Simulation summary

Within r2SCAN+rVV10, SrP<sub>3</sub> (C2/m) is found to have a bulk modulus of 54 GPa.
EuBi<sub>2</sub> (I4<sub>1</sub>/amd) was studied in r2SCAN+rVV10, where its bulk modulus equals 44 GPa.
ordered Mo<sub>0.5</sub>W<sub>0.5</sub>Co<sub>3</sub> (Cmmm) was studied in GGA-PBEsol, where its bulk modulus equals 283 GPa.
Within r²SCAN, NaCuThS<sub>3</sub> (Cmcm) is found to have a bulk modulus of 39 GPa.
Within GGA-PBEsol, Ti<sub>2</sub>IrSi<sub>2</sub> (P4/mbm) is found to have a bulk modulus of 195 GPa.
Tb2PtCu (Pmc21) was studied in r²SCAN, where its bulk modulus equals 93 GPa.
Within r²SCAN, VRe<sub>2</sub>N<sub>2</sub> (P6<sub>3</sub>/mmc) is found to have a bulk modulus of 398 GPa.
Within GGA-PBEsol, silver antimony ditelluride (AgSbTe<sub>2</sub>) (Cmmm) (in the unit cell of AuSbTe<sub>2</sub>) is found to have a bulk modulus of 70 GPa. As measured, unstrained AgSbTe2 (Fm-3m) has a bulk modulus of 45 GPa.
Within r2SCAN+rVV10, LaBiS (I4/mmm) is found to have a bulk modulus of 68 GPa.
AlZrIn<sub>6</sub> (P4/mmm) was studied in GGA-PBEsol, where its bulk modulus equals 67 GPa.
TaAsO<sub>5</sub> (P4/nmm) was studied in GGA-PBEsol, where its bulk modulus equals 138 GPa.
Within PET-MAD-S 1.6 (machine-learned potential), ordered PbS<sub>0.2</sub>Se<sub>0.8</sub> (C2/m) is found to have a bulk modulus of 49 GPa.
SrPd<sub>2</sub>Al<sub>8</sub> (C2/m) was studied in r²SCAN, where its bulk modulus equals 92 GPa.
AlB2-type TiB2 (P6/mmm) was studied in PBEsol, Reuss's bound at 300 K, on the crystal relaxed again in that, where its bulk modulus equals 254 GPa. Measurements on it find a bulk modulus of 256 GPa (hexagonal, from single-crystal elastic constants).
La<sub>8</sub>P<sub>3</sub>SeS<sub>4</sub> (R-3m) was studied in r2SCAN+rVV10, where its bulk modulus equals 82 GPa.
AlV<sub>2</sub>F<sub>9</sub> (P-3m1) was studied in r2SCAN+U, where its bulk modulus equals 120 GPa.
Sr<sub>4</sub>Se<sub>3</sub> (Pm-3m) was studied in r²SCAN, where its bulk modulus equals 37 GPa.
TiNb<sub>2</sub>C<sub>3</sub> (P-3m1) was studied in r²SCAN, where its bulk modulus equals 295 GPa.
Within r2SCAN+rVV10, CsCuPuS3 (Cmcm) is found to have a bulk modulus of 38 GPa.
CuScSe<sub>2</sub> (P3m1) was studied in r²SCAN, where its bulk modulus equals 76 GPa.
ordered RuTe<sub>1.5</sub>Se<sub>0.5</sub> (Pm) was studied in r2SCAN+rVV10, where its bulk modulus equals 51 GPa.
Within r²SCAN, Chevrel-phase TlMo<sub>6</sub>Se<sub>8</sub> is found to have a bulk modulus of 45 GPa.
Within r²SCAN, Sc<sub>4</sub>AlGe<sub>7</sub> (I-4m2) is found to have a bulk modulus of 86 GPa.
Fe<sub>4</sub>PdPt<sub>3</sub> (Pmmm) was studied in r²SCAN, where its bulk modulus equals 207 GPa.